Calculated properties

Mg6NbPb3Ti2 (No. 12); MACE-MPA-0 (machine-learned potential); unit cell volume (24 atoms) 500.5 Å³
Cu5SSi2 (No. 139); r²SCAN; unit cell volume (16 atoms) 218.9 Å³
pretulite (O4PSc); r²SCAN; unit cell volume (24 atoms) 251.8 Å³
Ag2Sn (No. 63); PBEsol; unit cell volume (Z = 4) 228.8 Å³
HfRu2IrB (P4/mmm); r²SCAN; cell volume 68.75 Å³; number of atoms in the cell 5; volume per atom 13.75 Å³
Al8DyFe4 (No. 139); r²SCAN; unit cell volume (Z = 2) 377.5 Å³; volume per atom 14.52 Å³
BaAuF5 (P-1); PBEsol; cell volume (7 atoms) 136.7 Å³
Ga2Hf6Mo (No. 189); PBEsol; unit cell volume (Z = 1) 174.4 Å³